Laboratory data

Measurements on MgB2 (hexagonal, P6/mmm, Z = 1) yield a unit-cell volume of 29.05 Å³.